CuAlS2 [Pmc2_1, no. 26], bands: hse06, direction: fastest, kelvin: 300, field: 100, length: 50 by ensemble Monte Carlo (on r2SCAN's valleys corrected by HSE06) -> Monte Carlo electron mobility along the field 620 cm2/V·s